First-principles data

According to r²SCAN, Fe3Al2Si3O12 in Ia-3d has a conventional cell volume (160 atoms) of 1526 Å³.